{"compound": "monoclinic Rh3Te4", "space_group": "C2/m", "method": "r2SCAN", "phonon contribution to the entropy (T = 50 K) [J/(mol K)]": 35.0, "phonon contribution to the entropy (T = 100 K) [J/(mol K)]": 105.0, "phonon contribution to the entropy (T = 200 K) [J/(mol K)]": 207.9, "phonon contribution to the entropy (T = 298 K) [J/(mol K)]": 274.4, "phonon contribution to the entropy (T = 600 K) [J/(mol K)]": 394.1, "phonon contribution to the entropy (T = 1000 K) [J/(mol K)]": 483.0}
{"compound": "Ca2BiSbO6", "space_group": "R3", "method": "r2SCAN", "phonon contribution to the entropy (T = 50 K) [J/(mol K)]": 17, "phonon contribution to the entropy (T = 100 K) [J/(mol K)]": 58, "phonon contribution to the entropy (T = 200 K) [J/(mol K)]": 147, "phonon contribution to the entropy (T = 298 K) [J/(mol K)]": 221, "phonon contribution to the entropy (T = 600 K) [J/(mol K)]": 376, "phonon contribution to the entropy (T = 1000 K) [J/(mol K)]": 499}
{"compound": "tetragonal MnCrGeO6", "space_group": "P42nm", "method": "r2SCAN+U", "phonon contribution to the entropy (T = 50 K) [J/(mol K)]": 2.7, "phonon contribution to the entropy (T = 100 K) [J/(mol K)]": 17.1, "phonon contribution to the entropy (T = 200 K) [J/(mol K)]": 68.4, "phonon contribution to the entropy (T = 298 K) [J/(mol K)]": 121.5, "phonon contribution to the entropy (T = 600 K) [J/(mol K)]": 249.3, "phonon contribution to the entropy (T = 1000 K) [J/(mol K)]": 356.4}
{"compound": "orthorhombic Rb2Pd3S4", "space_group": "Fddd", "method": "r2SCAN", "phonon contribution to the entropy (T = 50 K) [J/(mol K)]": 56.7, "phonon contribution to the entropy (T = 100 K) [J/(mol K)]": 130.5, "phonon contribution to the entropy (T = 200 K) [J/(mol K)]": 246.6, "phonon contribution to the entropy (T = 298 K) [J/(mol K)]": 326.7, "phonon contribution to the entropy (T = 600 K) [J/(mol K)]": 477.0, "phonon contribution to the entropy (T = 1000 K) [J/(mol K)]": 590.4}
{"compound": "monoclinic AgZnNi2F8", "space_group": "C2/m", "method": "r2SCAN+U", "phonon contribution to the entropy (T = 50 K) [J/(mol K)]": 22, "phonon contribution to the entropy (T = 100 K) [J/(mol K)]": 80, "phonon contribution to the entropy (T = 200 K) [J/(mol K)]": 203, "phonon contribution to the entropy (T = 298 K) [J/(mol K)]": 299, "phonon contribution to the entropy (T = 600 K) [J/(mol K)]": 492, "phonon contribution to the entropy (T = 1000 K) [J/(mol K)]": 641}
{"compound": "hexagonal RuBe2", "space_group": "P63/mmc", "method": "r2SCAN", "phonon contribution to the entropy (T = 50 K) [J/(mol K)]": 1.8, "phonon contribution to the entropy (T = 100 K) [J/(mol K)]": 9.9, "phonon contribution to the entropy (T = 200 K) [J/(mol K)]": 30.0, "phonon contribution to the entropy (T = 298 K) [J/(mol K)]": 48.9, "phonon contribution to the entropy (T = 600 K) [J/(mol K)]": 92.4, "phonon contribution to the entropy (T = 1000 K) [J/(mol K)]": 128.4}
{"compound": "monoclinic C6H10CdCl4N2", "space_group": "P21/c", "method": "r2SCAN+rVV10", "phonon contribution to the entropy (T = 50 K) [J/(mol K)]": 46, "phonon contribution to the entropy (T = 100 K) [J/(mol K)]": 122, "phonon contribution to the entropy (T = 200 K) [J/(mol K)]": 242, "phonon contribution to the entropy (T = 298 K) [J/(mol K)]": 336, "phonon contribution to the entropy (T = 600 K) [J/(mol K)]": 554, "phonon contribution to the entropy (T = 1000 K) [J/(mol K)]": 766}
{"compound": "A-site-ordered perovskite YCu3Co4O12", "method": "r2SCAN+U", "phonon contribution to the entropy (T = 50 K) [J/(mol K)]": 6, "phonon contribution to the entropy (T = 100 K) [J/(mol K)]": 48, "phonon contribution to the entropy (T = 200 K) [J/(mol K)]": 170, "phonon contribution to the entropy (T = 298 K) [J/(mol K)]": 292, "phonon contribution to the entropy (T = 600 K) [J/(mol K)]": 578, "phonon contribution to the entropy (T = 1000 K) [J/(mol K)]": 816}
{"compound": "monoclinic Mg2Te2O7", "space_group": "Cm", "method": "r2SCAN", "phonon contribution to the entropy (T = 50 K) [J/(mol K)]": 16, "phonon contribution to the entropy (T = 100 K) [J/(mol K)]": 56, "phonon contribution to the entropy (T = 200 K) [J/(mol K)]": 140, "phonon contribution to the entropy (T = 298 K) [J/(mol K)]": 212, "phonon contribution to the entropy (T = 600 K) [J/(mol K)]": 374, "phonon contribution to the entropy (T = 1000 K) [J/(mol K)]": 506}
{"compound": "pyrite-type SiN2", "method": "r2SCAN", "phonon contribution to the entropy (T = 50 K) [J/(mol K)]": 0.0, "phonon contribution to the entropy (T = 100 K) [J/(mol K)]": 0.9, "phonon contribution to the entropy (T = 200 K) [J/(mol K)]": 6.9, "phonon contribution to the entropy (T = 298 K) [J/(mol K)]": 17.4, "phonon contribution to the entropy (T = 600 K) [J/(mol K)]": 51.6, "phonon contribution to the entropy (T = 1000 K) [J/(mol K)]": 84.9}
{"compound": "SrAlGeH", "space_group": "P3m1", "method": "r2SCAN", "phonon contribution to the entropy (T = 50 K) [J/(mol K)]": 10.8, "phonon contribution to the entropy (T = 100 K) [J/(mol K)]": 34.8, "phonon contribution to the entropy (T = 200 K) [J/(mol K)]": 73.6, "phonon contribution to the entropy (T = 298 K) [J/(mol K)]": 101.2, "phonon contribution to the entropy (T = 600 K) [J/(mol K)]": 158.8, "phonon contribution to the entropy (T = 1000 K) [J/(mol K)]": 206.0}
{"compound": "Ta2Ni21B6", "space_group": "Fm-3m", "method": "r2SCAN", "phonon contribution to the entropy (T = 50 K) [J/(mol K)]": 35, "phonon contribution to the entropy (T = 100 K) [J/(mol K)]": 165, "phonon contribution to the entropy (T = 200 K) [J/(mol K)]": 455, "phonon contribution to the entropy (T = 298 K) [J/(mol K)]": 684, "phonon contribution to the entropy (T = 600 K) [J/(mol K)]": 1146, "phonon contribution to the entropy (T = 1000 K) [J/(mol K)]": 1505}
{"compound": "tetragonal Pd8In2Se", "space_group": "P4/mmm", "method": "r2SCAN", "phonon contribution to the entropy (T = 50 K) [J/(mol K)]": 51, "phonon contribution to the entropy (T = 100 K) [J/(mol K)]": 161, "phonon contribution to the entropy (T = 200 K) [J/(mol K)]": 321, "phonon contribution to the entropy (T = 298 K) [J/(mol K)]": 426, "phonon contribution to the entropy (T = 600 K) [J/(mol K)]": 614, "phonon contribution to the entropy (T = 1000 K) [J/(mol K)]": 752}
{"compound": "triclinic VWO4", "space_group": "P-1", "method": "r2SCAN+U", "phonon contribution to the entropy (T = 50 K) [J/(mol K)]": 4.8, "phonon contribution to the entropy (T = 100 K) [J/(mol K)]": 20.4, "phonon contribution to the entropy (T = 200 K) [J/(mol K)]": 62.4, "phonon contribution to the entropy (T = 298 K) [J/(mol K)]": 101.4, "phonon contribution to the entropy (T = 600 K) [J/(mol K)]": 190.2, "phonon contribution to the entropy (T = 1000 K) [J/(mol K)]": 262.2}
{"compound": "tetragonal MnPd4", "space_group": "I4/m", "method": "r2SCAN", "phonon contribution to the entropy (T = 50 K) [J/(mol K)]": 17.0, "phonon contribution to the entropy (T = 100 K) [J/(mol K)]": 62.0, "phonon contribution to the entropy (T = 200 K) [J/(mol K)]": 133.0, "phonon contribution to the entropy (T = 298 K) [J/(mol K)]": 179.5, "phonon contribution to the entropy (T = 600 K) [J/(mol K)]": 265.0, "phonon contribution to the entropy (T = 1000 K) [J/(mol K)]": 328.0}
{"compound": "monoclinic C4H8Cl2CoO2", "space_group": "C2/c", "method": "r2SCAN+rVV10", "phonon contribution to the entropy (T = 50 K) [J/(mol K)]": 19, "phonon contribution to the entropy (T = 100 K) [J/(mol K)]": 61, "phonon contribution to the entropy (T = 200 K) [J/(mol K)]": 139, "phonon contribution to the entropy (T = 298 K) [J/(mol K)]": 201, "phonon contribution to the entropy (T = 600 K) [J/(mol K)]": 354, "phonon contribution to the entropy (T = 1000 K) [J/(mol K)]": 507}